Computed values

MgBeO2 (Pna21) by r²SCAN → average volume of magnesium atoms by Bader partitioning 4.9 Å³, average volume of beryllium atoms by Bader partitioning 1.4 Å³, average volume of oxygen atoms by Bader partitioning 14.9 Å³
Sc2TaRu3 (P4/mmm) by r²SCAN → average volume of scandium atoms by Bader partitioning 10.0 Å³, average volume of tantalum atoms by Bader partitioning 13.2 Å³, average volume of ruthenium atoms by Bader partitioning 21.2 Å³